First-principles data

amorphous Si64Zn24Ti12 oxide
functional: r²SCAN+rVV10
remark: a learned potential made the glass
mass per unit volume: 2.853 g/cm3
Young's modulus: 62.706 GPa
mean cation coordination number: 4.083
mean bond distance: 1.740 Å
ΔEf: -2.742 eV/atom